DFT results

Within SOGGA, SnPAsO6 in P312 is found to have a unit cell volume of 104.8 Å³, a number of formula units Z of 1 and a volume per atom of 11.64 Å³. Ag3IBr2 in No. 164 was studied in GFN1-xTB (tight binding), where its unit cell volume (6 atoms) equals 158.5 Å³. chalcopyrite ZnGeAs2 was studied in r2SCAN+rVV10, where its unit cell volume (16 atoms) equals 356.2 Å³ and its volume per atom equals 22.26 Å³. Within SevenNet-0 (machine-learned potential), Ta4CN in C2/m is found to have a unit cell volume (12 atoms) of 166.6 Å³ and a volume per atom of 13.88 Å³. ZrW2B4 in No. 71 was studied in DFT-PBEsol, where its unit cell volume (Z = 2) equals 141.5 Å³. La4Ir4Zn3Pd in P2/m was studied in PET-OMAD-S (machine-learned potential), where its unit cell volume equals 224.7 Å³ and its number of atoms in the cell equals 12. YCuOS in No. 187 was studied in DFT-PBEsol, where its unit cell volume (4 atoms) equals 82.42 Å³. Within SevenNet-l3i5 (machine-learned potential), Zn2Sn2C3 in No. 160 is found to have a unit cell volume (hexagonal axes, 21 atoms) of 306.5 Å³.